Computed values

Calculations on Lu1 Se2 Tl1 in No. 166 (at T = 300 K) with r2SCAN+rVV10 yield a cubic forces at classical thermal displacements percent of harmonic of 21, a four phonon percent of heat carrying phonons scattering of 22 and a tunnelling percent of conductivity of 4.

Calculations on In2 O6 Rb3 Tl1 in No. 12 (at T = 300 K) with r²SCAN yield a cubic forces at classical thermal displacements percent of harmonic of 20, a four phonon percent of heat carrying phonons scattering of 8 and a tunnelling percent of conductivity of 8.

With r²SCAN, we obtain for Co1 O2 Se2 Sr2 Zn1 in No. 156 (at T = 600 K) a cubic forces at classical thermal displacements percent of harmonic of 30, a four phonon percent of heat carrying phonons scattering of 17 and a tunnelling percent of conductivity of 5.

Calculations on Cm₆HfO₁₂ in No. 148 (at T = 300 K) with r²SCAN yield a cubic forces at classical thermal displacements percent of harmonic of 16, a four phonon percent of heat carrying phonons scattering of 4 and a tunnelling percent of conductivity of 7.

Calculations on Ag2 As1 Ba2 P1 in No. 187 (at T = 600 K) with r2SCAN+rVV10 yield a cubic forces at classical thermal displacements percent of harmonic of 29, a four phonon percent of heat carrying phonons scattering of 18 and a tunnelling percent of conductivity of 9.

With r²SCAN, we obtain for Ga1 O4 V1 in No. 63 (at T = 600 K) a cubic forces at classical thermal displacements percent of harmonic of 19, a four phonon percent of heat carrying phonons scattering of 8 and a tunnelling percent of conductivity of 9.

With r2SCAN+U, we obtain for Ca1 O10 P2 V2 in No. 43 (at T = 600 K) a cubic forces at classical thermal displacements percent of harmonic of 19, a four phonon percent of heat carrying phonons scattering of 25 and a tunnelling percent of conductivity of 40.

With r²SCAN, we obtain for F2 La2 O7 Ta2 in No. 12 (at T = 600 K) a cubic forces at classical thermal displacements percent of harmonic of 19, a four phonon percent of heat carrying phonons scattering of 10 and a tunnelling percent of conductivity of 21.